DFT results

Compound; Symmetry; Method; Intrinsic σ/τ at 900 K [×10¹⁸ per Ω m s]
anti-Ruddlesden-Popper Sr4P2O; I4/mmm; r2SCAN + SOC; 0.00058